| Crystal | Space group | Case | Theory | Remark | Result | lab value |
|---|---|---|---|---|---|---|
| orthorhombic SnSr2S4 | Ama2 | Sn antisite on the S site (Sn_S), 8c lattice site at (0.05, 0.27, 0.16) in reduced coordinates | DD-RSH-CAM | further charges may be stable | transition level above valence band (0/-1) 2.93 eV; transition level below conduction band (0/-1) 1.39 eV; transition level above valence band (-1/-2) 3.60 eV; transition level below conduction band (-1/-2) 0.72 eV | - |
| weberite-type TaY3O7 | C222_1 | substitutional Fe on the Ta site (Fe_Ta) | DFT-HSE06 | - | transition level above valence band (+1/0) 0.52 eV; transition level below conduction band (+1/0) 4.63 eV; transition level above valence band (0/-1) 0.88 eV; transition level below conduction band (0/-1) 4.27 eV; transition level above valence band (-1/-2) 1.41 eV; transition level below conduction band (-1/-2) 3.74 eV | - |
| rhombohedral GaCdSbSe | R3m | substitutional Mg on the Ga site (Mg_Ga) | r2SCAN+rVV10 with HSE06 band edges | - | transition level above valence band (0/-1) 0.03 eV; transition level below conduction band (0/-1) 0.94 eV | - |
| monoclinic HfO2 | P21/c | Sn on Hf's site next to Sn on Hf's site | DFT-HSE06 | - | transition level above valence band (+1/0) 0.20 eV; transition level below conduction band (+1/0) 5.49 eV; transition level above valence band (0/-2) 4.45 eV; transition level below conduction band (0/-2) 1.24 eV | - |
| monoclinic Dy2O3 | - | substitutional N on the O site (N_O), Wyckoff position 2a (0, 0, 0) | DFT-HSE06 | further charges may be stable; 4f levels left out | transition level above valence band (+3/0) 1.50 eV; transition level below conduction band (+3/0) 4.06 eV; transition level above valence band (0/-1) 1.98 eV; transition level below conduction band (0/-1) 3.58 eV | - |
| monoclinic Cu2SiSe3 | Cc | Cu vacancy (V_Cu), Wyckoff position 4a (0, 0.09, 0) | DFT-HSE06 | - | transition level above valence band (0/-1) 0.05 eV; transition level below conduction band (0/-1) 1.35 eV | - |
| orthorhombic Ga2InN3 | Cmc2_1 | Ga vacancy (V_Ga) | r2SCAN with HSE06 band edges | further charges may be stable | transition level above valence band (-1/-2) 1.79 eV; transition level below conduction band (-1/-2) 0.38 eV | - |
| a-Si3N4 | - | substitutional Ag on the Si site (Ag_Si), ⟨…⟩ over sites | DFT-HSE06 | this method failed its lab check in oxides; a learned potential made the glass | transition level above valence band (0/-2) 1.24 eV; transition level below conduction band (0/-2) 2.97 eV | - |
| tetragonal Sr2BaF6 | I4/mmm | interstitial H (H_i) | DFT-HSE06 | - | transition level above valence band (+1/-1) 5.55 eV; transition level below conduction band (+1/-1) 3.11 eV | - |
| rhombohedral CaBa2C6O6N6 | R-3 | N vacancy (V_N) | r2SCAN with HSE06 band edges | further charges may be stable | transition level above valence band (+1/0) 3.11 eV; transition level below conduction band (+1/0) 2.92 eV; transition level above valence band (0/-1) 4.32 eV; transition level below conduction band (0/-1) 1.71 eV | - |
| monoclinic ScY5N6 | C2/m | substitutional Zr on the Y site (Zr_Y), Wyckoff position 4g (0, 0.34, 0) | DD-RSH-CAM | - | transition level above valence band (+1/0) 1.07 eV; transition level below conduction band (+1/0) 0.00 eV | - |
| zinc-blende BeS | F-43m | substitutional vanadium on the Be site | r2SCAN with HSE06 band edges | - | transition level above valence band (+1/0) 2.31 eV; transition level below conduction band (+1/0) 1.77 eV; transition level above valence band (0/-1) 4.01 eV; transition level below conduction band (0/-1) 0.08 eV | - |
| tetragonal BeAg2GeS4 | I-4 | Ge antisite on the S site (Ge_S) | r2SCAN with HSE06 band edges | - | transition level above valence band (-1/-2) 2.63 eV; transition level below conduction band (-1/-2) 0.03 eV | - |
| Ba2Hf3O8 | C2/m | Hf vacancy, site 4h at 0 0.26 0.5 | r2SCAN with HSE06 band edges | further charges may be stable | transition level above valence band (+3/+2) 0.85 eV; transition level below conduction band (+3/+2) 4.86 eV; transition level above valence band (+2/+1) 0.89 eV; transition level below conduction band (+2/+1) 4.81 eV; transition level above valence band (+1/0) 1.49 eV; transition level below conduction band (+1/0) 4.21 eV | - |
| beta-Ga2O3 | C2/m | C on O's site next to N on O's site | DFT-r2SCAN | - | transition level above valence band (+3/+1) 1.49 eV; transition level above valence band (+1/-1) 1.84 eV | - |
| wurtzite-derived Mg2SbN3 | Cmc2_1 | substitutional Si on the Sb site (Si_Sb) | DFT-HSE06 | - | transition level above valence band (0/-1) 1.03 eV; transition level below conduction band (0/-1) 1.67 eV | - |
| BaGa2Si2O8 | C2/c | K on Ba's site | DD-RSH-CAM | further charges may be stable | transition level above valence band (0/-1) 2.40 eV; transition level below conduction band (0/-1) 6.20 eV | - |
| orthorhombic GaMg2SbN4 | Pmn2_1 | Ga vacancy (V_Ga) | DFT-HSE06 | - | transition level above valence band (+1/-1) 1.99 eV; transition level below conduction band (+1/-1) 0.65 eV | - |
| diamond cubic Si | Fd-3m | interstitial Co | DFT-r2SCAN | - | transition level above valence band (+1/0) 0.53 eV | Si (Fd-3m): defect level above the valence band 0.31 eV (for Co, donor, assigned to interstitial Co, site assignment unconfirmed) |
| tetragonal HfBaN2 | P4/nmm | substitutional Al on the Hf site (Al_Hf) | r2SCAN with HSE06 band edges | - | transition level above valence band (0/-1) 0.71 eV; transition level below conduction band (0/-1) 1.57 eV | - |
| orthorhombic RhSbS3 | Pnma | Sb vacancy (V_Sb) | r2SCAN with HSE06 band edges | further charges may be stable | transition level above valence band (+1/-1) 0.08 eV; transition level below conduction band (+1/-1) 1.16 eV; transition level above valence band (-1/-2) 0.36 eV; transition level below conduction band (-1/-2) 0.89 eV; transition level above valence band (-2/-3) 0.68 eV; transition level below conduction band (-2/-3) 0.56 eV | - |
| h-BN | - | substitutional C on the N site (C_N) | DFT-HSE06 | - | transition level above valence band (+1/0) 0.07 eV; transition level below conduction band (+1/0) 5.48 eV; transition level above valence band (0/-1) 2.43 eV; transition level below conduction band (0/-1) 3.12 eV | - |
| Mg3CdTe4 | P-43m | Li on Cd's site | DD-RSH-CAM | further charges may be stable | transition level above valence band (+1/-1) 0.61 eV; transition level below conduction band (+1/-1) 2.73 eV | - |
| AgGa3As2Se2 | P-4m2 | Si on Ga's site, site 1d at 0 0 0.5 | DFT-HSE06 | - | transition level above valence band (+1/0) 0.94 eV; transition level below conduction band (+1/0) 0.00 eV | - |